First-principles data

AgCuSn4 (P4/mmm)
functional: MACE-MPA-0 (machine-learned potential)
lowest optical phonon at the zone centre (negative if imaginary): 40.61 cm⁻¹